DFT results

monoclinic Co₂IrRhY₂ (space group C2/m, no. 12) by r²SCAN (remark: not the ground state) → net magnetic moment 3.53 μB per formula unit